Computed values

DFT (LDA) gives CoCrCl<sub>3</sub>Br<sub>3</sub> (R3) (remark: another spin order may be lower) a magnetic moment per formula unit of 3.00 μB.
r2SCAN+rVV10 predicts that Li3YPdBi2 (R3m) has a magnetic moment per formula unit of 0.00 μB.
r2SCAN+rVV10 predicts that YLiSiSe<sub>4</sub> (P2<sub>1</sub>) has a magnetic moment per formula unit of 0.00 μB.
DFT-PBEsol predicts that Co<sub>8</sub>TaTi<sub>3</sub> (R3m) (remark: doubtful) has a magnetic moment per formula unit of 0.82 μB.
WC gives RbCoGaF6 (P312) (remark: another spin order may be lower) a magnetic moment per formula unit of 3.00 μB.
DFT-r2SCAN predicts that Pa<sub>4</sub>N<sub>5</sub>Te<sub>3</sub> (Cmcm) has a magnetic moment per formula unit of 0.00 μB.
DFT-PBEsol predicts that Ta<sub>2</sub>Hf<sub>2</sub>Y<sub>3</sub>LaN<sub>10</sub> (Pm) has a magnetic moment per formula unit of 0.00 μB.
DFT-r2SCAN predicts that Ag<sub>2</sub>FeMg (Pmma) (remark: the magnetic order is undecided) has a magnetic moment per formula unit of 2.75 μB.
r2SCAN+U+rVV10 gives NiCo2SnO6 (R3) a magnetic moment per formula unit of 2.0 μB.
DFT-PBEsol predicts that BaSrCrO4 (P21/m) (remark: other calculations of this phase find no net moment) has a magnetic moment per formula unit of 2.00 μB.
DFT-r2SCAN gives LiCe2GaS5 (Cmc21) a magnetic moment per formula unit of 2.00 μB.
PBE+U predicts that V<sub>2</sub>SrB<sub>2</sub>O<sub>7</sub> (R32) has a magnetic moment per formula unit of 0.00 μB.